DFT results

HSE06 run on Sr-Si-O glass (cation ratio Sr:Si = 57:43) (remark: a learned potential made the glass) finished: theoretical gap with tail states = 5.09 eV
r²SCAN+rVV10 run on (111) rocksalt AmSb surface, terminated by a half-occupied layer of Am over Sb finished: tensile surface stress averaged over directions = -0.1 N/m
r²SCAN run on Y2InSi2 (P4/mbm) finished: colour CIELAB (L*) = 77, colour CIELAB (a*) = 3, colour CIELAB (b*) = -2, colour CIELAB (C*) = 4
r²SCAN run on LaPdSnGe (Cmcm), (001) surface, ending in LaPdSnGe over LaPdSnGe finished: work function = 3.97 eV